Compound; Space group; Functional; Result
B11 TiAu; P4/nmm; GGA-PBEsol; "unit-cell volume 65.72 Å³; number of atoms in the cell 4; volume per atom 16.43 Å³"
Zr3Pt4Sb2As2; I-42m, #121; r²SCAN; "cell volume (Z = 2) 485.2 Å³; volume per atom 22.06 Å³"